Ti3MnRh2Ga3 (P-62m) was studied in DFT (r2SCAN), where its energy above the ground-state hull equals 69 meV atom⁻¹, its E_coh equals 4.68 eV/atom, its D(E_F) equals 0.49 per eV per atom, its band-structure Sommerfeld coefficient γ_band equals 10.44 mJ/(mol K²) and its density equals 7.86 g/cm³.